{"compound": "ScCrF6", "space_group": "P2_1/c", "method": "r2SCAN+U", "total magnetic moment per formula unit [μB]": 0.00}
{"compound": "SbRuO3", "space_group": "Pm-3m", "method": "r2SCAN+SOC", "remark": "doubtful; another spin order may be lower", "total magnetic moment per formula unit [μB]": 1.17}
{"compound": "BaCu3Sn4O12", "space_group": "Im-3", "method": "r2SCAN+U", "total magnetic moment per formula unit [μB]": 3.0}
{"compound": "Sn(SO4)F2", "space_group": "P4/n", "method": "r2SCAN+rVV10", "total magnetic moment per formula unit [μB]": 0.00}
{"compound": "Cr2NiPt5", "space_group": "Pbam", "method": "DFT (r2SCAN)", "total magnetic moment per formula unit [μB]": 4.68}
{"compound": "Rb3Mn2Br7", "space_group": "I4/mmm", "method": "DFT (PBEsol)", "remark": "not the ground state", "total magnetic moment per formula unit [μB]": 10.00}
{"compound": "SrCo2N2", "space_group": "Ibam", "method": "DFT (r2SCAN)", "total magnetic moment per formula unit [μB]": 0.00}
{"compound": "cubic perovskite BaMoO3", "space_group": "Pm-3m", "method": "DFT (r2SCAN)", "total magnetic moment per formula unit [μB]": 0.00}